DFT results

[PBE0] monoclinic zirconium(IV) oxide (P21/c), titanium–nitrogen complex (Ti_Zr–N_O) (remark: N_O–Ti_Zr(+7) may not be converged; N_O–Ti_Zr(+5) may not be converged): transition level ε(+5/+7) measured from the VBM = 0.70 eV
[hybrid DFT (HSE06)] monoclinic Ba2SiSe4 (P21/m), silicon antisite on the selenium site (Si_Se), site 2e at 0.59 0.25 0.36: transition level ε(+1/+2) measured from the VBM = 0.63 eV, transition level ε(+1/+2) measured down from the CBM = 2.62 eV, transition level ε(0/+1) measured from the VBM = 1.45 eV, transition level ε(0/+1) measured down from the CBM = 1.80 eV, transition level ε(−1/0) measured from the VBM = 1.89 eV, transition level ε(−1/0) measured down from the CBM = 1.36 eV